Computed values

[r2SCAN+rVV10 and r2SCAN] K2S5 in P212121: second-order elastic constant C11 = 29.4 GPa, second-order elastic constant C12 = 11.5 GPa, second-order elastic constant C13 = 11.1 GPa, second-order elastic constant C22 = 39.0 GPa, second-order elastic constant C23 = 11.7 GPa, second-order elastic constant C33 = 27.9 GPa
[DFT-HSE06] BeCu2SnSeS3 in P1, at 20 GPa: maximum first-shell bond length around sulfur = 2.335 Å, relative volume change = -16.50 %
[DFT-HSE06] SrGaBS4 in P4/nbm, no. 125 (remark: without LO-TO splitting): highest Γ-point phonon frequency = 667 cm⁻¹
[DFT-r2SCAN] TaW4Cr in P4/mmm, no. 123: Bader volume averaged over Ta sites = 14.1 Å^3, Bader volume averaged over W sites = 16.9 Å^3, Bader volume averaged over Cr sites = 11.3 Å^3